DFT results

| compound | space group | functional | result |
|---|---|---|---|
| Ac₂CuGaO₆ | P4/mmm | r2SCAN meta-GGA | conventional cell volume (Z = 1) 121.4 Å³ |
| VMo₂N₃ | P6₃/mmc | r2SCAN meta-GGA | cell volume V (12 atoms) 116.3 Å³; volume per atom 9.690 Å³ |
| Tc₃Ge | P6₃/mmc | r2SCAN meta-GGA | unit-cell volume 113.2 Å³; number of atoms in the cell 8 |
| ordered In₀.₅Ga₀.₅BAs₂ | Cm | MACE-MPA-0+D3(BJ) (machine-learned potential) | unit cell volume (16 atoms) 301.9 Å³ |
| Pd₃Ag | Cmmm | EAM (force field) | unit cell volume (8 atoms) 121.3 Å³ |
| Ge₄InBi₃Te₁₀ | Pm | rev-vdW-DF2 | unit cell volume 604.6 Å³; number of formula units Z 1 |
| BaMgYTaO₆ | F4̄3m | GGA-PBEsol | cell volume (40 atoms) 503.5 Å³ |
| GaAlN2 | Pna21 | r2SCAN+rVV10 | unit cell volume (16 atoms) 173.3 Å³; volume per atom 10.83 Å³ |
| Pb₃SnTe₄ | Pm3̄m | r2SCAN+rVV10 | cell volume 270.0 Å³; number of atoms in the cell 8 |
| Na₂LiInCl₆ | R3 | r2SCAN meta-GGA | volume of the unit cell (hexagonal axes, Z = 3) 755.0 Å³; volume per atom 25.17 Å³ |
| Mn3Co2Ni | P4/mmm | GGA-PBEsol | unit cell volume (Z = 1) 68.21 Å³ |
| Mn13Si2I24 | P-3 | r2SCAN+U+rVV10 | conventional cell volume 1290 Å³; number of atoms in the cell 39; volume per atom 33.07 Å³ |
| HfZrGe₂O₈ | P2 | PET-MAD-S 1.6 (machine-learned potential) | unit cell volume 145.9 Å³; number of formula units Z 1 |
| Mg₃STe₂ | P3̄m1 | MS-B86bl | conventional cell volume 141.8 Å³; number of formula units Z 1 |
| BaZn2 | Imma | GGA-PBE | volume of the conventional unit cell (Z = 4) 342.2 Å³ |
| LaPtSi | P6̄m2 | r2SCAN meta-GGA | cell volume (Z = 1) 67.35 Å³; volume per atom 22.45 Å³ |
| calcite-type aluminium orthoborate | R3̄c | r2SCAN meta-GGA | conventional cell volume (hexagonal axes, Z = 6) 237.3 Å³ |
| NbRhNi₂ | P4/mmm | PET-OMat-S (machine-learned potential) | unit-cell volume (4 atoms) 53.17 Å³; volume per atom 13.29 Å³ |
| HoNbB₄ | P6/mmm | r2SCAN meta-GGA | volume of the unit cell 61.74 Å³; number of formula units Z 1; volume per atom 10.29 Å³ |
| Sc₆Si₂GeSe₃ | C2/m | SG4 | unit-cell volume (24 atoms) 476.1 Å³ |
| 1T-niobium(IV) sulfide | P3̄m1 | rVV10 | cell volume 59.65 Å³; number of formula units Z 1; volume per atom 19.88 Å³ |
| Ce₂Ac₂O₇ | Fd3̄m | r2SCAN meta-GGA | unit-cell volume (Z = 8) 1479 Å³; volume per atom 16.81 Å³ |
| Ta2Ir3B5 | C2/m | r2SCAN meta-GGA | unit cell volume 422.4 Å³; number of atoms in the cell 40 |
| Li₃Sr₃Ni₄N₄ | Immm | r2SCAN meta-GGA | cell volume V 467.9 Å³; number of atoms in the cell 28; volume per atom 16.71 Å³ |